DFT results

formula, space group, method, remark, result
Ru2PdIrSi2, #187, DFT-PBE, -, unit-cell volume (Z = 1) 82.52 Å³; volume per atom 13.75 Å³
HgZn3S4, P-43m, DFT-HSE06, -, unit-cell volume (8 atoms) 170.7 Å³
full-Heusler Fe2CrSi, -, DFT-PBE, -, unit-cell volume (Z = 4) 174.7 Å³
Ge2Sn2TeSSe2, #8, DFT-PBEsol, -, unit-cell volume 393.2 Å³; number of atoms in the cell 16; volume per atom 24.57 Å³
Co2ZrSi2, #139, DFT-PBEsol, -, unit-cell volume 131.5 Å³; number of atoms in the cell 10
Tl2SiAs2, #72, r2SCAN+rVV10, -, unit-cell volume (20 atoms) 537.2 Å³
FrTlAs, #2, r2SCAN+rVV10, -, unit-cell volume 231.6 Å³; number of atoms in the cell 6
ZrSn3S5Se3, #160, MACE-MPA-0 (machine-learned potential), -, unit-cell volume (hexagonal axes) 916.9 Å³; number of formula units Z 3
Ru2Pt, #194, r2SCAN+rVV10, -, unit-cell volume (6 atoms) 84.06 Å³
Cd5S2Se3, #160, Stillinger-Weber (force field), -, unit-cell volume (hexagonal axes) 795.5 Å³; number of formula units Z 3; volume per atom 26.52 Å³
K2CuCl3, I4/mmm, MACE-MPA-0 (machine-learned potential), -, unit-cell volume 339.2 Å³; number of formula units Z 2
Sn2Zn2S2TeSe, #6, rev-vdW-DF2, -, unit-cell volume (8 atoms) 207.3 Å³; volume per atom 25.92 Å³
Tb4GaSbS9, Aea2, PBE+D3, -, unit-cell volume (120 atoms) 2573 Å³
Rb2InBr5, P4/mmm, DFT-PBEsol, -, unit-cell volume 304.4 Å³; number of atoms in the cell 8
Cu2GeS3 (copper germanium sulfide), #44, DFT-r2SCAN, -, unit-cell volume (12 atoms) 219.6 Å³; volume per atom 18.30 Å³
WCo4Ti5, #123, DFT-r2SCAN, "doubtful: the cells may be in different spin or electronic states, so their differences needn't come from the stated change", unit-cell volume 135.3 Å³; number of formula units Z 1; volume per atom 13.53 Å³